* Ga2MoO6 (space group P42/mnm), interstitial Ga: the study of a defect in HSE06 (with r2SCAN's lattice and size correction) deepest defect level from the nearest band edge (HSE06) 0.12 eV
* Bi₂GeTe₄ (space group R3̄m), Br at the Te position: a hydrogen-like model (on r2SCAN+rVV10's band mass) (remark: a hydrogen-like estimate) deepest defect level from the nearest band edge (HSE06) 0.00 eV, HSE06 bromine donor ionization energy 0.00 eV